Simulation summary

We ran r2SCAN+rVV10 on ordered AlTe0.5S2.5 (No. 1) and found that its conventional cell volume is 1514 Å³, its number of atoms in the cell is 64 and its volume per atom is 23.65 Å³.
When ScHfB4 (No. 191) is calculated with mBEEF, the conventional cell volume (Z = 1) is 59.18 Å³ and the volume per atom is 9.863 Å³.
We ran OFR2 on GaRh2Ir4Mo (No. 123) and found that its conventional cell volume is 112.3 Å³ and its number of formula units Z is 1.
We ran HSE12s on MgScCu2 (Immm) and found that its conventional cell volume is 133.4 Å³ and its number of atoms in the cell is 8.
We ran SevenNet-l3i5 (machine-learned potential) on SnGe (No. 216) and found that its conventional cell volume is 231.4 Å³ and its number of formula units Z is 4.
We ran DFT (r2SCAN) on CrVB4 (No. 71) and found that its conventional cell volume is 94.44 Å³ and its number of atoms in the cell is 12.
We ran PW91 on CrSi2 (No. 225) and found that its conventional cell volume is 188.3 Å³ and its number of atoms in the cell is 12.
We ran WC on RhRb3H6 (No. 225) and found that its conventional cell volume is 641.2 Å³ and its number of atoms in the cell is 40.
We ran DFT (r2SCAN) on ZnMg2Sr2 (No. 15) and found that its conventional cell volume is 631.6 Å³ and its number of formula units Z is 4.
When HgRbCO3F (No. 187) is calculated with SevenNet-0 (machine-learned potential), the conventional cell volume is 111.4 Å³ and the number of formula units Z is 1.
We ran PET-MAD-S 1.6 (machine-learned potential) on AlLiS2 (No. 160) and found that its conventional cell volume (hexagonal axes, Z = 3) is 207.7 Å³.
When Al2DyLaO6 (No. 31) is calculated with DFT (r2SCAN), the conventional cell volume is 211.4 Å³ and the number of formula units Z is 2.
When Y3O (No. 182) is calculated with DFT (r2SCAN), the conventional cell volume (Z = 2) is 187.0 Å³.
When Ti4Ta4SeS3 (I4mm) is calculated with rVV10, the conventional cell volume (24 atoms) is 429.8 Å³.
When PbSn3Co2 (No. 42) is calculated with DFT (r2SCAN), the conventional cell volume is 448.0 Å³ and the number of formula units Z is 4.
We ran SevenNet-l3i5 (machine-learned potential) on Pd7Pt3Fe2 (No. 12) and found that its conventional cell volume is 358.0 Å³ and its number of formula units Z is 2.
We ran SevenNet-0+D3(BJ) (machine-learned potential) on Ag3ScY2S6 (No. 157) and found that its conventional cell volume is 262.6 Å³ and its number of formula units Z is 1.
When LiSr8Cu3As7O32Cl (No. 1) is calculated with r2SCAN+U, the conventional cell volume (52 atoms) is 807.6 Å³.
When MnBaSb2 (No. 139) is calculated with PET-OMat-S (machine-learned potential), the conventional cell volume (16 atoms) is 488.6 Å³.
When CdPbSe2 (No. 156) is calculated with r2SCAN+rVV10, the conventional cell volume is 117.4 Å³ and the number of formula units Z is 1.
When Ga2LaP3 (No. 119) is calculated with r2SCAN+rVV10, the conventional cell volume is 296.6 Å³ and the number of atoms in the cell is 12.
When Sn3Mg7BiLiO16 (No. 3) is calculated with DFT (r2SCAN), the conventional cell volume (Z = 1) is 325.6 Å³.
We ran MACE-MPA-0 (machine-learned potential) on MoWB4 (No. 186) and found that its conventional cell volume is 111.9 Å³ and its number of formula units Z is 2.
We ran EAM (force field) on Co2Pt3Ni3 (Pm) and found that its conventional cell volume (Z = 1) is 97.22 Å³.
When Mo2RuSc17SbO36 (No. 1) is calculated with DFT (r2SCAN), the conventional cell volume (Z = 1) is 641.2 Å³.
When Mn2SiGe (P21) is calculated with PET-OMat-S (machine-learned potential), the conventional cell volume is 100.4 Å³ and the number of formula units Z is 2.
We ran r2SCAN+SOC on Al2RuTa (No. 119) and found that its conventional cell volume is 120.8 Å³, its number of formula units Z is 2 and its volume per atom is 15.10 Å³.
We ran DFT (PBEsol) on Hf2TiWVN5 (No. 44) and found that its conventional cell volume (20 atoms) is 202.8 Å³.
We ran DFT (r2SCAN) on CuGaGe2As4 (Pmn21) and found that its conventional cell volume is 353.8 Å³ and its number of formula units Z is 2.
We ran DFT (r2SCAN) on Pb4S2SeTe (No. 99) and found that its conventional cell volume (8 atoms) is 239.7 Å³.
When cubic spinel In2ZnO4 is calculated with MACE-MPA-0 (machine-learned potential), the conventional cell volume is 740.2 Å³ and the number of formula units Z is 8.
When NbRhSb (Pnma) is calculated with DFT (r2SCAN), the conventional cell volume is 213.5 Å³ and the number of formula units Z is 4.